Computed values

| crystal | space group | theory | result |
|---|---|---|---|
| NaNO2 | Imm2 | r²SCAN+D3 | volume of the conventional unit cell 101.3 Å³; number of atoms in the cell 8 |
| GaB7N7P | Imm2 | PBE+D3(BJ) | volume of the conventional unit cell (32 atoms) 334.8 Å³ |
| Nb7V intermetallic | #10 | GFN1-xTB (tight binding) | volume of the conventional unit cell 140.9 Å³; number of atoms in the cell 8 |
| barium magnesium silicide Ba2Mg5Si3 | #99 | PET-MAD-S 1.6 (machine-learned potential) | volume of the conventional unit cell 255.0 Å³; number of atoms in the cell 10 |